First-principles data

1. Hf₃Pd₁₂Al in P4/mmm, #123: DFT (r2SCAN) (remark: metallic, and in good metals electrons carry most of the heat) Pugh's ratio B/G 2.16, longitudinal wave speed cL 5.00 km s⁻¹, speed of sound (transverse waves) 2.68 km s⁻¹, average sound speed v_avg 2.99 km s⁻¹, T_Debye 357 K, lower limit of lattice thermal conductivity 0.93 W/m-K
2. YVO3 in Imma: r2SCAN+U shifted to the HSE06 gap long-wavelength index of refraction 2.21, optical dielectric constant 4.87, real part of the complex refractive index at 589 nm 2.35, optical birefringence (λ → ∞) 0.245, Δn(589 nm) 0.400, photon energy at which the direct absorption coefficient reaches 1 μm⁻¹ 2.74 eV
3. Mg₂ZrRh in I4/mmm, #139: DFT (r2SCAN) reflectance at a wavelength of 450 nm 51 %, reflectance at a wavelength of 550 nm 53 %, reflectance at a wavelength of 633 nm 54 %, reflectance at a wavelength of 650 nm 55 %
4. MnReF6 in R-3: hybrid DFT (HSE06) computed energy gap 4.06 eV
5. NiCo6Ge in P-6m2: hybrid DFT (HSE06) magnetic moment per atom 1.50 μB/atom
6. MnONH in R3m, #160: r2SCAN+rVV10 energy above the convex hull 55 meV atom⁻¹, atomisation energy per atom 4.44 eV per atom, theoretical density 4.12 g/cm³
7. Ca₂Au₂Al₃ in C2/m, #12: DFT (r2SCAN) bulk resistivity times mean free path along the axis where the product is largest 20.0 ×10⁻¹⁶ Ω m²
8. a-SnO (atomic ratio Sn:O = 33.3:66.7), native oxygen interstitial (Oᵢ), arithmetic mean over sites: hybrid DFT (HSE06) (remark: this method failed its lab check; a learned potential made the glass) (+/0) charge transition level above the VBM 1.46 eV, (+/0) charge transition level below the CBM 0.84 eV, (-/2-) charge transition level above the VBM 1.56 eV, (-/2-) charge transition level below the CBM 0.75 eV, (0/2-) charge transition level above the VBM 1.97 eV, (0/2-) charge transition level below the CBM 0.33 eV
9. SrLu₂O₄ in Fd3̄m, #227: DFT (r2SCAN) electron Fröhlich parameter αe 1.92, polaronic binding energy of a conduction electron 125 meV, m*_pol (electron) 0.59 m_e, hole Fröhlich parameter αh 4.38, hole polaron binding energy 297 meV, polaron mass for holes 6.3 m_e
10. IrPdSi in Pnma, #62: DFT (r2SCAN) bare conduction-electron plasma energy Ep 3.93 eV, minimum unscreened plasma energy over polarizations 2.80 eV, lowest plasmon frequency 22.53 eV, solar energy absorption of an opaque layer 44 %, T_vis of a 10 nm film 25 %, width of the energy range where the principal components of Re ε differ in sign 0.00 eV
11. ReMoVSe₅Te in Cm, #8, strained +1.8% in shear between [010] and [100]: DFT-LDA (remark: doubtful: the k-points may have missed a band edge, or a crossing of bands) computed Eg^dir 0.875 eV
12. BaAu₄SnSb₂ in P4/mmm, #123: r2SCAN+rVV10 perceptual lightness L* 82, CIELAB a* 1, CIE 1976 b* coordinate 0.00, C* value in CIELAB color space 1
13. SrSnSi3O9 in P-6c2, at 600 K: DFT (r2SCAN) phonon frequency below which 50% of the heat is carried 56 1/cm, phonon frequency below which 90% of the heat is carried 323 1/cm
14. AlRuO₄ in P2₁/c, #14: DFT (r2SCAN) electron effective mass along b 2.6 m_e, electron effective mass at 3° from the c axis 2.6 m_e, CB effective mass me* at 3° from the a* direction 6.5 m_e
15. Sc₂NF₂ in P3̄m1, #164: DFT (r2SCAN) lowest principal plasma energy 0.37 eV, principal plasma energy ratio ħω_p,mid/ħω_p,max 1, solar-weighted absorptance of a planar surface 48 %, T_vis (daylight, 200 nm thick film) 17 %, −Re(ε)/Im(ε) at a wavelength of 555 nm 0.00, optical reflectance for 555 nm light 18 %
16. MgB₂GeO₆ in R3̄, #148: DFT (PBEsol) computed energy gap 4.48 eV
17. MgAg₂Zn₁₀ in Fmmm, #69: DFT (r2SCAN) bulk resistivity times mean free path along the axis where the product is largest 15.5 ×10⁻¹⁶ Ω m²
18. Ca₄Cu in Cc, #9: SCAN+rVV10 DOS near EF (about ±0.4 eV) 0.891 states/eV per atom
19. Cd₅SSe₃Te in R3m, #160, 4 GPa: PET-OMAD-S (machine-learned potential) average volume per atom 26.7 Å³ per atom
20. Ti₂AlO in P6₃/mmc, #194: DFT (r2SCAN) mean ε2 over 800–2500 nm (interband only, no Drude term) 28
21. NH₄BAsO₄F in Cc, #9: r2SCAN+rVV10 46 component of the elastic stiffness tensor in Voigt notation -1.0 GPa
22. FeCo3 in C2/m: DFT (r2SCAN) Fe magnetic moment 2.99 μ_B
23. a-SiLaBOx (Si:La:B = 60:21:19): r2SCAN+rVV10 (remark: a learned potential made the glass) optical relative permittivity ε_opt 2.63, εs 8.09
24. Y₂NiPt₃Ga₂ in P3m1, #156: DFT (r2SCAN) mean Bader charge on yttrium atoms 1.80 e, mean Bader charge on nickel atoms -0.44 e, mean Bader charge on platinum atoms -1.33 e, mean Bader charge on gallium atoms 0.42 e